Within rev-vdW-DF2, tetragonal CaLa2GeN (#123) (remark: doubtful: it includes the strain energy of another functional's geometry) is found to have a formation energy of -0.97 eV per atom.
monoclinic Ba2PdP2 (#12) was studied in r2SCAN+rVV10, where its wavelength (dip in reflectance) equals 560 nm and its reflectance (dip in reflectance) equals 29 %.
monoclinic Sr4Ni3PdIn4 (#6) (+2% biaxial strain in the (010) plane) was studied in PBEsol, where its density of states within about 0.4 eV of the Fermi level equals 0.607 states/eV per atom and its mean in-plane stress, positive in tension equals 1.215 GPa.
Negative charge carriers (e⁻) in orthorhombic La6BO6N3 (#63) was studied in r2SCAN + SOC, where its Seebeck coefficient at 600 K (doping 1e+18 per cm³) equals -551 μV/K, its Seebeck coefficient at 600 K (doping 1e+19 per cm³) equals -353 μV/K and its Seebeck coefficient at 600 K (doping 1e+20 per cm³) equals -161 μV/K.
Within r2SCAN, cubic V15Rh (#221) (remark: metallic, and in good metals electrons carry most of the heat) is found to have a bulk over shear modulus of 3.71, a longitudinal sound speed of 6.06 km/s, a transverse sound speed of 2.70 km/s, a mean sound speed of 3.04 km/s, a Debye temperature of 383 K and a minimum lattice thermal conductivity of 1.1 W/(m K).
I-42d CuBS2(101) on P2/c NiWO4(120) was studied in r2SCAN+rVV10 with HSE06 band edges, where its valence offset (film less substrate) equals 1.83 eV and its conduction offset (film less substrate) equals 0.68 eV.
half-Heusler VCoSn (F-43m) was studied in r2SCAN (remark: without LO-TO splitting), where its highest zone-center phonon equals 266 cm⁻¹.
Dilute N_C in vanadium aluminium carbide MAX phase (#194) was studied in r2SCAN (remark: with a chemical potential of -1.49 eV for the replaced atom), where its heat of solution from its element equals -2.82 eV.
Within r2SCAN, orthorhombic Ba5Mg2Zn (#55) is found to have a plasma frequency of 1.55 eV, a rms Fermi velocity of 2.08 ×10⁵ m/s, a resistivity times mean free path of 46.0 ×10⁻¹⁶ Ω m², a lowest plasma frequency of 1.29 eV, a highest plasma frequency of 1.79 eV and a resistivity times mean free path along best axis of 35.2 ×10⁻¹⁶ Ω m².
Within Boltzmann equation in r2SCAN+rVV10, tetragonal Ga2BiP (#122) is found to have a share of the lattice thermal conductivity that is tunnelling between modes at 300 K by the Boltzmann equation in r2SCAN of 0.62 %, a ratio of the best direction's lattice thermal conductivity to the worst's at 300 K by the Boltzmann equation in r2SCAN of 1.21, a lattice thermal conductivity in its worst direction at 300 K by the Boltzmann equation in r2SCAN of 10.81 W/(m K), a mean width of the phonons, as a share of their frequency, at 300 K by the Boltzmann equation in r2SCAN of 0.45 % and a mean lattice thermal conductivity in r2SCAN with dispersion forces at 300 K of 12.3 W/(m K).
Within r2SCAN+rVV10, Na(110) on top of Pd2Si(11−21) is found to have a work of separation of 1.50 J/m², a work of adhesion (at most twice the metal's surface energy) of 0.53 J/m², a contact angle of 0 degrees and a spacing of 2.05 Å.
Within r2SCAN, orthorhombic La3SnSi (#65) is found to have a volume of 31.2 Å³ per atom.
Within r2SCAN+U shifted to the HSE06 gap, orthorhombic Na2Fe(HPO3)2 (#62) is found to have a refractive index at long wavelengths of 1.62, an electronic permittivity of 2.62, a refractive index at 589 nm of 1.64, a birefringence at long wavelengths of 0.002, a birefringence at 589 nm of 0.002 and a Abbe number of 56.
Within r2SCAN+U, rhombohedral Li3NiFeSc3O8 (#166) is found to have a magnetic moment of 0.12 μB per atom.
monoclinic CdGa2Cl8 (#12) was studied in r2SCAN+rVV10, where its highest phonon frequency equals 435 cm-1, its highest longitudinal phonon frequency at gamma equals 435 cm-1, its mean phonon frequency equals 172 cm-1, its Debye temperature of the mean phonon frequency equals 330 K, its widest phonon gap equals 85 cm-1 and its zero point energy equals 32.0 meV/atom.
Within r2SCAN, tetragonal Sc2Rh5AgB2 (#127) is found to have a field gradient Vzz (Sc) of 1.61 ×10²¹ V/m², a field gradient's asymmetry (Sc) of 0.96, a quadrupole coupling size (Sc) of 8.55 MHz, a highest NQR line (Sc) of 1.65 MHz, a field gradient Vzz (B) of 0.48 ×10²¹ V/m² and a field gradient's asymmetry (B) of 0.45.